Computed values

* Al8CuRh2 (No. 12): DFT-r2SCAN rhodium 4d occupation number per atom 8.5, occupied Rh 4d band centre relative to E_F -3.21 eV, copper 3d occupation number per atom 9.7, occupied Cu 3d band centre relative to E_F -3.70 eV, aluminum 3p occupation number per atom 2.1, occupied Al 3p band centre relative to E_F -4.02 eV
* ReBi3O8 (No. 199): DFT-r2SCAN oxygen 2p occupation number per atom 4.9, centre of gravity of the occupied O 2p states with respect to the top of the valence band -2.80 eV
* Rh4LuB4 (No. 142): DFT-r2SCAN boron 2p occupation number per atom 2.4, occupied B 2p band centre relative to E_F -5.05 eV
* C3H11NO7P2Zn (No. 2): r2SCAN+rVV10 nitrogen 2p occupation number per atom 3.0, centre of gravity of the occupied N 2p states with respect to the top of the valence band -6.12 eV, hydrogen 1s occupation number per atom 0.6, centre of gravity of the occupied H 1s states with respect to the top of the valence band -5.23 eV, zinc 3d occupation number per atom 9.9, centre of gravity of the occupied Zn 3d states with respect to the top of the valence band -3.73 eV
* IrCeH6 (No. 166): DFT-r2SCAN cerium 5d occupation number per atom 1.7, centre of gravity of the occupied Ce 5d states with respect to the top of the valence band -4.10 eV, cerium 4f occupation number per atom 1.2, centre of gravity of the occupied Ce 4f states with respect to the top of the valence band -0.34 eV, iridium 5d occupation number per atom 7.9, centre of gravity of the occupied Ir 5d states with respect to the top of the valence band -3.42 eV
* Cu3Ba7H17 (No. 159): DFT-r2SCAN barium 5p occupation number per atom 6.0, centre of gravity of the occupied Ba 5p states with respect to the top of the valence band -12.62 eV, copper 3d occupation number per atom 9.8, centre of gravity of the occupied Cu 3d states with respect to the top of the valence band -1.87 eV, hydrogen 1s occupation number per atom 1.6, centre of gravity of the occupied H 1s states with respect to the top of the valence band -2.46 eV
* InZn3Zr5 (No. 193): DFT-r2SCAN zirconium 4d occupation number per atom 3.4, occupied Zr 4d band centre relative to E_F -1.58 eV, zinc 3d occupation number per atom 9.9, occupied Zn 3d band centre relative to E_F -7.21 eV, indium 5s occupation number per atom 1.2, occupied In 5s band centre relative to E_F -6.16 eV
* C18H24Cl2N4O2 (No. 2): r2SCAN+rVV10 carbon 2p occupation number per atom 2.8, centre of gravity of the occupied C 2p states with respect to the top of the valence band -4.67 eV, hydrogen 1s occupation number per atom 0.6, centre of gravity of the occupied H 1s states with respect to the top of the valence band -5.62 eV, oxygen 2p occupation number per atom 5.0, centre of gravity of the occupied O 2p states with respect to the top of the valence band -3.72 eV
* Ir2AlBa5O11 (No. 62): DFT-r2SCAN barium 5p occupation number per atom 5.9, centre of gravity of the occupied Ba 5p states with respect to the top of the valence band -12.00 eV, aluminum 3p occupation number per atom 0.7, centre of gravity of the occupied Al 3p states with respect to the top of the valence band -3.90 eV, iridium 5d occupation number per atom 6.5, centre of gravity of the occupied Ir 5d states with respect to the top of the valence band -4.26 eV
* Ta4BTe4 (No. 55): r2SCAN+rVV10 tellurium 5p occupation number per atom 4.3, occupied Te 5p band centre relative to E_F -2.85 eV
* Pd5SrGe3 (No. 63): DFT-r2SCAN palladium 4d occupation number per atom 9.3, occupied Pd 4d band centre relative to E_F -3.38 eV, germanium 4s occupation number per atom 1.5, occupied Ge 4s band centre relative to E_F -9.00 eV, germanium 4p occupation number per atom 2.9, occupied Ge 4p band centre relative to E_F -3.50 eV
* V2NbTaO6 (No. 146): r2SCAN+U oxygen 2p occupation number per atom 5.0, centre of gravity of the occupied O 2p states with respect to the top of the valence band -6.23 eV
* Cd2Tl3I7 (No. 55): r2SCAN+rVV10 thallium 6s occupation number per atom 2.0, centre of gravity of the occupied Tl 6s states with respect to the top of the valence band -4.04 eV, thallium 6p occupation number per atom 1.0, cadmium 4d occupation number per atom 10, centre of gravity of the occupied Cd 4d states with respect to the top of the valence band -8.23 eV, iodine 5p occupation number per atom 5.4
* AuIr5Y6 (No. 65): DFT-r2SCAN yttrium 4d occupation number per atom 2.1, occupied Y 4d band centre relative to E_F -2.89 eV, iridium 5d occupation number per atom 8.1, occupied Ir 5d band centre relative to E_F -2.56 eV, gold 5d occupation number per atom 9.6, occupied Au 5d band centre relative to E_F -5.38 eV
* VFe6Ge (P4/mmm): DFT-r2SCAN vanadium 3d occupation number per atom 3.9, occupied V 3d band centre relative to E_F -2.71 eV, iron 3d occupation number per atom 6.8, occupied Fe 3d band centre relative to E_F -2.75 eV, germanium 4s occupation number per atom 1.5, occupied Ge 4s band centre relative to E_F -10.12 eV
* MgCa4Si2N6 (No. 70): DFT-r2SCAN silicon 3p occupation number per atom 1.1, centre of gravity of the occupied Si 3p states with respect to the top of the valence band -3.97 eV, nitrogen 2p occupation number per atom 4.7, centre of gravity of the occupied N 2p states with respect to the top of the valence band -2.24 eV